Calculated properties

Crystal	Symmetry	Case	Theory	Remark	Result
rhombohedral CMo$_{2}$	R$\bar{3}$m	-	r2SCAN+rVV10	-	density of states within about 0.2 eV of the Fermi level 0.515 states/eV per atom; mean Fermi velocity 5.610 10⁵ m/s
orthorhombic NiPt$_{4}$RuSi$_{4}$	Amm2	on the lattice of RuPt4NiGe4	BEEF-vdW	-	density of states within about 0.2 eV of the Fermi level 0.534 states/eV per atom
Mn3Fe3Ni4	P4/mmm	-	hybrid DFT (HSE06)	-	density of states within about 0.2 eV of the Fermi level 0.366 states/eV per atom; spin polarisation near the Fermi level -40.72 %; largest spin moment on one atom 3.740 μB
LaCuPb	P63mc	on the lattice of LaAgPb	DFT (r2SCAN)	-	density of states within about 0.2 eV of the Fermi level 0.168 states/eV per atom
cubic La$_{3}$MgRu	Pm$\bar{3}$m	-0.5% biaxial strain in the (001) plane	hybrid DFT (HSE06)	-	density of states within about 0.2 eV of the Fermi level 0.602 states/eV per atom
Ti3Co	Immm	-	DFT-PBEsol	-	density of states within about 0.2 eV of the Fermi level 1.188 states/eV per atom; mean Fermi velocity 2.430 10⁵ m/s
tetragonal Pt$_{2}$ScSrZn	I$\bar{4}$m2	(100) slab, 4.2 Å film	DFT (r2SCAN)	doubtful	density of states within about 0.2 eV of the Fermi level 0.755 states/eV per atom
tetragonal Cu$_{2}$LiY$_{2}$	P4/mbm	at 4 GPa	HISS	doubtful	density of states within about 0.2 eV of the Fermi level 0.689 states/eV per atom